First-principles data

Compound, Space group, System, Functional, Result
Sc2Hf2N3, P-1, "neutral Hf vacancy, 28-atom cell, from the pure elements", DFT-PBEsol, formation energy 4.07 eV
Sr2Mg6RhIr, Fm-3m, -, DFT-r2SCAN, theoretical density 3.97 g/cm³
Eu₂AgGa₇, P4̄m2, -, DFT-r2SCAN, "resistivity × MFP, worst axis 38.8 ×10⁻¹⁶ Ω m²"
Hf₂(CN₂)N₂, P3̄m1, -, DFT-r2SCAN, ratio of bulk modulus to shear modulus 5.58; longitudinal sound velocity 5.20 km s⁻¹; transverse acoustic velocity 1.98 km s⁻¹; average elastic wave velocity vm 2.24 km s⁻¹; Debye temp. 289 K; κ_min 0.96 W m⁻¹ K⁻¹